{"formula": "Fe7Co", "sg": "Im-3m", "case": "(100) surface, sites: 1", "xc": "RPA, on RPBE's structures", "adsorption energy of H in the RPA [eV]": -0.17, "adsorption energy of N in the RPA [eV]": -0.77, "adsorption energy of H less that of N in the RPA [eV]": 0.60}